Simulation summary

crystal, symmetry, functional, result
tetragonal WMo₂Cr, P4mm, PBEsol, volume of the unit cell (4 atoms) 57.75 Å³; volume per atom 14.44 Å³
cubic scandium trifluoride, Pm3̄m, LAK, volume of the unit cell 66.00 Å³; number of atoms in the cell 4
NiFe2C2, Pnnm, PBE, volume of the unit cell (Z = 4) 176.0 Å³; volume per atom 8.800 Å³
hexagonal indium monotelluride, P6₃/mmc, PBE+D3(BJ), volume of the unit cell 283.6 Å³; number of formula units Z 4
orthorhombic Li₂FeCrO₄, Imma, PBE, volume of the unit cell 287.7 Å³; number of atoms in the cell 32; volume per atom 8.990 Å³
orthorhombic HfAl₂Ga, F222, PBEsol, volume of the unit cell (Z = 4) 266.6 Å³; volume per atom 16.66 Å³
hexagonal Ce₃Ni₁₃B₂, P6/mmm, r2SCAN, volume of the unit cell 228.8 Å³; number of atoms in the cell 18
In2Te5, I4/m, rev-vdW-DF2, volume of the unit cell (14 atoms) 496.0 Å³
tetragonal BaZnGa₂Si, I4̄m2, r2SCAN, volume of the unit cell (Z = 2) 214.9 Å³; volume per atom 21.49 Å³
monoclinic YScO₂Se, P2₁/m, r2SCAN, volume of the unit cell (10 atoms) 172.0 Å³
hexagonal CuTiS₂, P6₃mc, r2SCAN+rVV10, volume of the unit cell 129.8 Å³; number of atoms in the cell 8
triclinic C₁₀H₁₀AuN₂S₈, P1̄, HSE06+D3(BJ), volume of the unit cell 804.8 Å³; number of atoms in the cell 62
VPt3, Pm-3m, r2SCAN, volume of the unit cell 59.23 Å³; number of atoms in the cell 4; volume per atom 14.81 Å³
orthorhombic FeScRuO₅, Pmc2₁, r2SCAN+U, volume of the unit cell (Z = 4) 348.5 Å³
tetragonal Sc₂HfIr₃, P4/mmm, PET-MAD-S 1.6 (machine-learned potential), volume of the unit cell (6 atoms) 102.1 Å³
CsKTl2Se4, I422, HSE03, volume of the unit cell (16 atoms) 529.7 Å³; volume per atom 33.11 Å³